First-principles data

Compound & Symmetry & Method & Result \\
\hline
calcium zirconium nitride (Ca$_{7}$ZrN$_{6}$) & Ibam & r2SCAN meta-GGA & cell volume V 966.0 Å³; number of atoms in the cell 56; volume per atom 17.25 Å³ \\
CrB-type scandium monosilicide & Cmcm & DFT-LDA & cell volume V 137.4 Å³; number of formula units Z 4 \\
Ta-Re-Mo compound Ta$_{2}$Re$_{4}$Mo & C2/m & DFT (PBEsol) & cell volume V 216.5 Å³; number of formula units Z 2 \\
Ca-Y-Au compound CaY$_{5}$Au$_{6}$ & Cmmm & r2SCAN meta-GGA & cell volume V 553.9 Å³; number of formula units Z 2 \\
ThUSb2As2 & I4mm & r²SCAN+rVV10 & cell volume V 308.3 Å³; number of formula units Z 2 \\
RbCd(CO3)F & P-6m2 & r2SCAN meta-GGA & cell volume V 102.1 Å³; number of formula units Z 1; volume per atom 14.59 Å³ \\
CdCl2-type cobalt chloride & - & r²SCAN+rVV10 & cell volume V (hexagonal axes) 200.7 Å³; number of formula units Z 3 \\
lanthanum gallium ruthenium oxide (La$_{7}$Ga$_{16}$RuO$_{36}$) & P1 & r2SCAN meta-GGA & cell volume V (60 atoms) 769.2 Å³ \\
AlAs$_{2}$B & P-4m2 & DFT (PBEsol) & cell volume V (Z = 1) 72.15 Å³ \\
zinc beryllium selenide (ZnBe$_{2}$Se$_{3}$) & Cc & r²SCAN+rVV10 & cell volume V (Z = 4) 448.8 Å³ \\
cesium bismuth sulfide (CsBiS$_{2}$) & R3m & r2SCAN meta-GGA & cell volume V (hexagonal axes) 369.5 Å³; number of formula units Z 3; volume per atom 30.79 Å³ \\
Mg4SiGe3N8 & P1 & PET-OMat-S (machine-learned potential) & cell volume V 188.2 Å³; number of atoms in the cell 16 \\
GaGeN$_{2}$Ti$_{4}$ & P-6m2 & SOGGA11 & cell volume V 106.4 Å³; number of formula units Z 1; volume per atom 13.29 Å³ \\
lead copper telluride (PbCuTe$_{2}$) & P4/mmm & MACE-MPA-0 (machine-learned potential) & cell volume V 115.8 Å³; number of atoms in the cell 4 \\
hafnium tritelluride & P2$_{1}$/m & rev-vdW-DF2 & cell volume V (8 atoms) 230.6 Å³; volume per atom 28.83 Å³ \\
gallium aluminum phosphide (GaAl$_{2}$P$_{3}$) & Imm2 & PET-MAD-S 1.6 (machine-learned potential) & cell volume V (12 atoms) 245.2 Å³; volume per atom 20.44 Å³ \\
ClCsHORb & P1 & MACE-MPA-0 (machine-learned potential) & cell volume V 143.8 Å³; number of formula units Z 1 \\
CsNO2 & Imm2 & DFT (PBEsol) & cell volume V (Z = 2) 199.4 Å³ \\
hafnium oxide & P4$_{2}$/nmc & vdW-DF-C09 & cell volume V (Z = 2) 65.69 Å³ \\
lanthanum palladium phosphide (La$_{2}$Pd$_{4}$P$_{3}$) & I-4m2 & DFT (PBEsol) & cell volume V 329.6 Å³; number of atoms in the cell 18 \\
ZrNbAl & I4/mmm & r²SCAN+SOC & cell volume V (12 atoms) 233.4 Å³; volume per atom 19.45 Å³ \\
thallium cadmium rhodium chloride (TlCdRhCl$_{6}$) & P312 & r²SCAN+rVV10 & cell volume V 247.9 Å³; number of atoms in the cell 9 \\
Nb-V-Co-Au compound Nb$_{5}$VCoAu & Pmm2 & r2SCAN meta-GGA & cell volume V 131.2 Å³; number of atoms in the cell 8 \\
titanium technetium nitride (Ti$_{15}$TcN$_{8}$) & Imm2 & r2SCAN meta-GGA & cell volume V 585.1 Å³; number of formula units Z 2; volume per atom 12.19 Å³ \\
V-Pd-Au compound VPd$_{2}$Au & P4/mmm & rev-vdW-DF2 & cell volume V 60.71 Å³; number of atoms in the cell 4 \\
Sn5Te7 & P-3m1 & r²SCAN+rVV10 & cell volume V (Z = 1) 382.7 Å³; volume per atom 31.89 Å³ \\
ordered InP$_{0.8}$Sb$_{0.2}$ & Imm2 & PET-MAD-S 1.6 (machine-learned potential) & cell volume V 546.5 Å³; number of atoms in the cell 20; volume per atom 27.33 Å³ \\
lithium lead chromium oxide (Li$_{2}$PbCrO$_{4}$) & I-42m & SevenNet-l3i5 (machine-learned potential) & cell volume V 200.7 Å³; number of formula units Z 2 \\
Cu-Ga-Zn compound CuGaZn & P4/nmm & PET-MAD-S 1.6 (machine-learned potential) & cell volume V (Z = 2) 94.56 Å³ \\
uranium ruthenium boride (URuB$_{4}$) & Pbam & r2SCAN meta-GGA & cell volume V 245.0 Å³; number of formula units Z 4 \\
V-Cu-Ga compound VCuGa$_{2}$ & P4/mmm & r²SCAN-L & cell volume V (4 atoms) 53.90 Å³ \\
lead orthogermanate & Fddd & r2SCAN meta-GGA & cell volume V 915.5 Å³; number of atoms in the cell 56 \\